DFT results

## C12Cl8AuN5O3 [C2]
SevenNet-l3i5+D3(BJ) (machine-learned potential) results
cell volume V (Z = 2): 1082 Å³

## Gd8Ti4O19 [P-1]
DFT-r2SCAN results
cell volume V: 888.5 Å³
number of atoms in the cell: 62
volume per atom: 14.33 Å³

## KAlSiO4 [I-4]
SOGGA11 results
cell volume V: 236.3 Å³
number of formula units Z: 2

## Sc$_{3}$CuPd [P2/m, #10]
DFT-HSE06 results
cell volume V: 204.5 Å³
number of atoms in the cell: 10

## Y$_{3}$AlN$_{2}$ [P6$_{3}$/mmc, #194]
r2SCAN+rVV10 results
cell volume V: 219.4 Å³
number of atoms in the cell: 12

## AuCuAl$_{2}$O$_{4}$ [P-6m2, #187]
PET-MAD-S 1.6 (machine-learned potential) results
cell volume V (8 atoms): 84.54 Å³

## CoCuGa$_{3}$ [P-3m1, #164]
DFT-r2SCAN results
cell volume V (10 atoms): 139.6 Å³
volume per atom: 13.96 Å³

## CuRhAl$_{2}$ [P4/mmm, #123]
DFT-PBEsol results
cell volume V: 52.26 Å³
number of formula units Z: 1
volume per atom: 13.07 Å³

## perovskite LaNiO$_{3}$ [R-3c, #167]
r2SCAN+rVV10 results
cell volume V (hexagonal axes, 30 atoms): 334.5 Å³

## Kr [Fm-3m, #225]
PET-MAD-S 1.6+D3(BJ) (machine-learned potential) results
cell volume V (4 atoms): 188.6 Å³

## Pd$_{2}$VSe$_{3}$ [P2$_{1}$/m, #11]
r2SCAN+rVV10 results
cell volume V (Z = 2): 235.3 Å³

## rhombohedral CaUO$_{4}$
DFT-PBE results
cell volume V (hexagonal axes, 18 atoms): 233.8 Å³

## Ni2Si [Fm-3m]
DFT-PBE results
cell volume V: 150.5 Å³
number of atoms in the cell: 12

## Pd2Sn [Pnma]
DFT-r2SCAN results
cell volume V: 201.8 Å³
number of atoms in the cell: 12
volume per atom: 16.82 Å³

## GeO$_{2}$ [I4$_{1}$/amd, #141]
DFT (LDA) results
cell volume V (Z = 4): 121.5 Å³
volume per atom: 10.12 Å³

## Ac$_{2}$OsN$_{3}$ [Immm, #71]
r2SCAN+rVV10 results
cell volume V (12 atoms): 202.3 Å³